monoclinic S3Se5Sn4 (Cm, monoclinic), sheet, 1 ML | MACE-MPA-0+D3(BJ) (machine-learned potential) | cleavage energy Ecl 0.37 J m⁻²
3R-CNb2S2, sheet, 3 ML | rev-vdW-DF2 | cleavage energy Ecl 0.42 J m⁻²
rhombohedral Cr2GeSiTe6 (R3, rhombohedral), sheet, 2 ML | PBE+D3(BJ) | cleavage energy Ecl 0.45 J m⁻²
rhombohedral In2SSe (R3m, rhombohedral), sheet, 2 ML | PET-OMAD-S+D3(BJ) (machine-learned potential) | cleavage energy Ecl 0.49 J m⁻²
monoclinic HfS8Sn2Zr (Pm, monoclinic), sheet, 2 ML | PET-OMAD-S+D3(BJ) (machine-learned potential) | cleavage energy Ecl 0.59 J m⁻²
W2Se3S (Cm), sheet, 1 layer | PBE+D3(BJ) | cleavage energy Ecl 0.57 J m⁻²
hexagonal BN (P-6m2, hexagonal), sheet, 3 ML | DFT (LDA) | cleavage energy Ecl 0.16 J m⁻²
trigonal GeSSe (P3m1, trigonal), sheet, 4 ML | DFT (LDA) | cleavage energy Ecl 0.20 J m⁻²
orthorhombic O3PbSn2 (Pmmn, orthorhombic), sheet, 2 ML | DFT (LDA) | cleavage energy Ecl 0.48 J m⁻²
monoclinic S3SeSn2 (Cm, monoclinic), sheet, 1 ML | PBE+D3(BJ) | cleavage energy Ecl 0.33 J m⁻²
monoclinic HfSe8Sn3 (P2/m, monoclinic), sheet, 2 ML | PBE+D3(BJ) | cleavage energy Ecl 0.38 J m⁻²
orthorhombic CFeRuTe (Pmn21, orthorhombic), sheet, 1 ML | PBE+D3(BJ) | cleavage energy Ecl 0.62 J m⁻²